Computed values

At the PBEsol level, HfZrNbN3 (Imm2) shows a conventional cell volume (12 atoms) of 134.5 Å³ and a volume per atom of 11.21 Å³.

According to r2SCAN, the Ti-Fe-Ga compound TiFe4Ga (F-43m) has a unit cell volume of 306.2 Å³ and a number of formula units Z of 4.

At the r²SCAN+rVV10 level, RuB2 (Pmmn) shows a unit cell volume of 53.67 Å³ and a number of formula units Z of 2.

According to r²SCAN+U, A-site-ordered perovskite LaMn3Cr4O12 has a unit cell volume of 406.8 Å³, a number of formula units Z of 2 and a volume per atom of 10.17 Å³.

According to HSE06, Ge4SeTe3 (Cmmm) has a volume of the conventional unit cell of 405.6 Å³ and a number of formula units Z of 2.

According to r2SCAN, AgScZrS4 (silver scandium zirconium sulfide) (Imma) has a unit cell volume of 618.8 Å³ and a number of atoms in the cell of 28.

At the HSE06 level, S4 Si1 Zn2 (I-4) shows a conventional cell volume (14 atoms) of 285.0 Å³ and a volume per atom of 20.36 Å³.

According to SCAN, Al5N3O3 (Pmm2) has a cell volume V (Z = 1) of 123.5 Å³ and a volume per atom of 11.23 Å³.